DFT results

r²SCAN+rVV10 gives RbLiNpBr₆ (space group P3̄1c, #163) an energy above hull (E_hull) of 34 meV per atom, a cohesive energy of 3.56 eV/atom, a ρ of 4.16 g/cm3 and a formation energy with SOC of -1.746 eV/atom.
r²SCAN+U gives Cr2ReO6 (space group P42/mnm) (at 300 K) a cutoff frequency for 50% of the phonon heat transport in 100 nm grains of 121 cm-1 and a cutoff frequency for 90% of the phonon heat transport in 100 nm grains of 316 cm-1.
r2SCAN meta-GGA gives La₃AuO₆ (space group P2/m, #10) a bulk modulus K of 123 GPa.
r²SCAN+rVV10 predicts that a dilute Si solute in EuOI (space group P4/nmm) (remark: it replaces Eu) has a solution energy referenced to the solute chemical potential at saturation of 1.71 eV and a ΔV on adding the solute of -6.2 Å³ per solute atom.
r2SCAN meta-GGA predicts that Zr3Ti4 (space group P63/m) has a volume-specific absorption cross-section σ_abs/V of a small sphere in H₂O (400–700 nm) of 12 μm²/μm³ and a volume-specific absorption cross-section σ_abs/V of a small sphere in H₂O (700–1350 nm) of 3.7 μm²/μm³.
r²SCAN+rVV10 gives BaSrRhP (space group Amm2, #38) a ratio of bulk to shear moduli (K/G) of 2.72, a longitudinal wave velocity of 3.71 km s⁻¹, a transverse elastic wave velocity v_t of 1.84 km s⁻¹, a Debye velocity of 2.07 km s⁻¹, a Θ_D of 206 K and a κ_ph,min of 0.46 W/m·K.
G0W0 from r²SCAN gives α-Sr₂VO₄ (space group I4/mmm, #139) (start: r²SCAN) a spin splitting of the conduction band edge (r2SCAN+G0W0) of 0.00 eV and an energy separation between the spin-up and spin-down valence band maxima in single-shot GW starting from r2SCAN of 0.00 eV.
r²SCAN with hybrid band edges predicts that amorphous Y₀.₆Al₀.₄O₁.₂₉N₀.₁₄ on a 4H-SiC substrate (remark: a learned potential made the glass; this method failed a lab check: barrier for electrons) has a conduction band discontinuity (insulator minus the semiconductor) of 0.412 eV.
r2SCAN meta-GGA predicts that TiCuAu2 (space group Pmmn) has a computed electronic band gap of 0.0 eV.
r2SCAN meta-GGA gives W₂Ru₅ZnB₂ (space group P4/mbm, #127) a principal EFG component V_zz at the W site of -17.1 ×10²¹ V/m², an EFG asymmetry (W) of 0.78, a principal EFG component V_zz at the Zn site of -0.34 ×10²¹ V/m², an EFG asymmetry (Zn) of 0.00, a Zn NQCC (absolute value) of 1.02 MHz and a highest pure quadrupole resonance frequency of zinc of 0.305 MHz.
r2SCAN meta-GGA gives Zr2Fe3Co (space group R-3m) an elastic stiffness constant C11 of 235 GPa, an elastic stiffness constant C12 of 85.2 GPa, an elastic stiffness constant C13 of 87.0 GPa, an elastic stiffness constant C33 of 272 GPa, an elastic stiffness constant C44 of 70.6 GPa and an elastic stiffness constant C14 of 14.8 GPa.
r2SCAN meta-GGA gives the (10-10) surface of ScMgAu2Zn2 (space group P-3m1) (ending in half a plane of AuZn over AuZn and, on the other side, ending in half a plane of AuZn over ScMg) a mean surface energy γ of 1.42 J/m^2 and an average tensile surface stress (τ_11 + τ_22)/2 of 0.7 N/m.